First-principles data

r2SCAN run on CaNiZn (Pnma) finished: absolute value of the nuclear quadrupole coupling constant of nickel = 6.68 MHz, position of the highest-frequency peak in the nickel NQR spectrum = 3.53 MHz, EFG tensor eigenvalue Vzz for Zn = 2.62 ×10²¹ V/m², (Vxx − Vyy)/Vzz at the Zn site = 0.43, absolute value of the nuclear quadrupole coupling constant of zinc = 7.72 MHz, position of the highest-frequency peak in the zinc NQR spectrum = 2.24 MHz
r2SCAN run on Pb₄Ga₄GeS₁₂ (P4̄2₁c, tetragonal) finished: EFG tensor eigenvalue Vzz for Pb = 16.6 ×10²¹ V/m², (Vxx − Vyy)/Vzz at the Pb site = 0.87, EFG tensor eigenvalue Vzz for Ga = -1.74 ×10²¹ V/m², (Vxx − Vyy)/Vzz at the Ga site = 0.43, absolute value of the nuclear quadrupole coupling constant of gallium = 7.19 MHz, position of the highest-frequency peak in the gallium NQR spectrum = 3.71 MHz
r2SCAN run on V₆AlGe (Pm3̄, cubic) finished: V magnetic moment = 0.29 μ_B
mBJ run on Be₄IrAl (F4̄3m, cubic) finished: calculated band gap Eg = 0.75 eV
r2SCAN run on Sc₆AsPS₄ (C2/m, monoclinic) finished: formation energy from the elements = -2.01 eV/atom
r2SCAN run on CeTl2Sn (P4/mmm) finished: Im ε_inter at ħω = 0.5 eV = 97, Im ε_inter at ħω = 0.75 eV = 67, Im ε_inter at ħω = 1 eV = 45, Im ε_inter at ħω = 1.25 eV = 35, Im ε_inter at ħω = 1.5 eV = 29, Im ε_inter at ħω = 2 eV = 19
rev-vdW-DF2 run on TiMo₂TaSe₈ (P6̄m2, hexagonal) finished: mean atomic volume = 21.3 Å³ per atom
r2SCAN run on SiO₂(amorphous)/HfO₂(largely crystalline) with a layer of 50% Al–50% W mixed oxide (remark: a learned potential made the glass) finished: threshold voltage shift ΔVth = 0.095 V, thickness increase = 3.168 Å, formation energy per cation from the crystalline oxide = 0.238 eV
r2SCAN run on Cs3SiF7 (P4/mbm) finished: net spin moment = 0.00 Bohr magnetons per atom
SevenNet-l3i5+D3(BJ) (machine-learned potential) run on Zr2TiS4Se2 (P3m1), +3% uniaxial strain along [11-20] finished: elastic strain energy = 5.745 meV per atom, uniaxial stress (tension positive) = 2.803 GPa
r²SCAN+rVV10 run on Ba₂CaGa₂P₄ (C2/m, monoclinic) finished: rms vibrational amplitude of barium along a single axis at T = 298 K = 0.104 Å, rms vibrational amplitude of calcium along a single axis at T = 298 K = 0.097 Å, rms vibrational amplitude of gallium along a single axis at T = 298 K = 0.094 Å, rms vibrational amplitude of phosphorus along a single axis at T = 298 K = 0.092 Å
r²SCAN+rVV10 run on P63/mmc MoS2(0001) on P63/mmc WSe2(0001) finished: work of separation per unit area = 0.386 J/m2, shortest nearest-neighbour distance across the interface = 3.59 Å, interface dipole barrier = 0.220 eV